Calculated properties

When Sr₂VF₆ (No. 14) is calculated with r²SCAN+U, the elastic tensor component C44 is 29.4 GPa, the elastic tensor component C55 is 20.5 GPa, the elastic tensor component C66 is 32.7 GPa, the elastic tensor component C15 is 2.4 GPa, the elastic tensor component C25 is -1.1 GPa and the elastic tensor component C35 is 6.1 GPa.